{"formula": "Ru2P", "sg": "Fm-3m", "xc": "PBEsol", "stiffness matrix element C44 [GPa]": 27.68, "Voigt-Reuss-Hill Poisson ratio ν_VRH": 0.402, "vL (polycrystal) [km/s]": 6.085, "transverse wave speed cT in a polycrystalline solid [km/s]": 2.461, "elastic Debye temperature θD [K]": 346.2}
{"formula": "rhombohedral NaN3", "sg": "R-3m, No. 166", "xc": "PBEsol", "stiffness matrix element C44 [GPa]": -0.66}
{"formula": "trigonal Al3P2N", "sg": "P3m1, No. 156", "xc": "PBEsol", "stiffness matrix element C44 [GPa]": 41.88, "Voigt-Reuss-Hill Poisson ratio ν_VRH": 0.298, "empirically predicted hardness HV [GPa]": 7.227, "vL (polycrystal) [km/s]": 8.027, "transverse wave speed cT in a polycrystalline solid [km/s]": 4.308, "elastic Debye temperature θD [K]": 558.8}
{"formula": "hexagonal PtLi", "sg": "P-6m2, No. 187", "xc": "PET-OMAD-S (machine-learned potential)", "stiffness matrix element C44 [GPa]": 34.63, "Voigt-Reuss-Hill Poisson ratio ν_VRH": 0.287, "vL (polycrystal) [km/s]": 4.138, "transverse wave speed cT in a polycrystalline solid [km/s]": 2.260, "elastic Debye temperature θD [K]": 315.7}
{"formula": "tetragonal TiAg2K2Te4", "sg": "P42/mcm, No. 132", "xc": "PET-OMat-S+D3(BJ) (machine-learned potential)", "stiffness matrix element C44 [GPa]": 5.79, "maximum zone-centre vibrational frequency of the computational cell [cm^-1]": 273.6, "Voigt-Reuss-Hill Poisson ratio ν_VRH": 0.327, "vL (polycrystal) [km/s]": 2.739, "transverse wave speed cT in a polycrystalline solid [km/s]": 1.388, "elastic Debye temperature θD [K]": 147.3}
{"formula": "WNbGeSi3", "sg": "P4mm", "xc": "PET-OMat-S (machine-learned potential)", "stiffness matrix element C44 [GPa]": 149.4, "Voigt-Reuss-Hill Poisson ratio ν_VRH": 0.209, "vL (polycrystal) [km/s]": 6.512, "transverse wave speed cT in a polycrystalline solid [km/s]": 3.948, "elastic Debye temperature θD [K]": 531.0}
{"formula": "wurtzite GaSb", "sg": "P63mc", "lab value": "GaSb (F-43m): microindentation hardness 4.48 GPa, longitudinal speed of sound 4.3 km/s, transverse speed of sound 2.52 km/s, Debye temperature 266 K; GaSb (zincblende, F-43m): Poisson's ratio 0.31", "xc": "PBEsol", "stiffness matrix element C44 [GPa]": 24.23, "Voigt-Reuss-Hill Poisson ratio ν_VRH": 0.253, "empirically predicted hardness HV [GPa]": 4.536, "vL (polycrystal) [km/s]": 4.037, "transverse wave speed cT in a polycrystalline solid [km/s]": 2.323, "elastic Debye temperature θD [K]": 251.2}
{"formula": "cubic AlRhLi2", "sg": "F-43m, No. 216", "xc": "PBEsol", "stiffness matrix element C44 [GPa]": 60.67, "Voigt-Reuss-Hill Poisson ratio ν_VRH": 0.301, "vL (polycrystal) [km/s]": 5.563, "transverse wave speed cT in a polycrystalline solid [km/s]": 2.967, "elastic Debye temperature θD [K]": 418.7}
{"formula": "Heusler InAu2Ti", "xc": "PBEsol", "stiffness matrix element C44 [GPa]": 69.38, "Voigt-Reuss-Hill Poisson ratio ν_VRH": 0.420}
{"formula": "rhombohedral ZnMgSe2", "sg": "R-3m, No. 166", "xc": "MACE-MPA-0 (machine-learned potential)", "stiffness matrix element C44 [GPa]": 29.46, "Voigt-Reuss-Hill Poisson ratio ν_VRH": 0.298, "vL (polycrystal) [km/s]": 4.605, "transverse wave speed cT in a polycrystalline solid [km/s]": 2.470, "elastic Debye temperature θD [K]": 302.2}
{"formula": "B1 BaSe", "xc": "PBEsol", "stiffness matrix element C44 [GPa]": 15.39, "Voigt-Reuss-Hill Poisson ratio ν_VRH": 0.262, "vL (polycrystal) [km/s]": 3.720, "transverse wave speed cT in a polycrystalline solid [km/s]": 2.111, "elastic Debye temperature θD [K]": 213.4}
{"formula": "HfMoSi4", "sg": "P4/mmm", "xc": "MACE-MPA-0 (machine-learned potential)", "stiffness matrix element C44 [GPa]": 122.9, "Voigt-Reuss-Hill Poisson ratio ν_VRH": 0.210, "vL (polycrystal) [km/s]": 6.854, "transverse wave speed cT in a polycrystalline solid [km/s]": 4.151, "elastic Debye temperature θD [K]": 562.0}